First-principles data

compound	space group	method	result
orthorhombic AgRuO3	Pnma	r²SCAN	site magnetic moment (max.) 1.25 μB; volume magnetization μ0M 0.00 T; spin polarization ratio at the Fermi energy (absolute value) 0.0 %; energy gain of the FM state over the most stable alternative spin configuration -41 meV per magnetic atom
monoclinic Y2C2Se	C2/m	r2SCAN+rVV10	calculated electronic band gap 0.00 eV